WNiRu (P-6m2)
functional: r²SCAN
mass per unit volume: 14.39 g/cm3

non-crystalline silicon-antimony-tellurium-selenium (22 at.% Si, 12 at.% Sb, 27 at.% Te and 39 at.% Se)
functional: r2SCAN+rVV10
remark: a learned potential made the glass
dens.: 4.27 g/cm3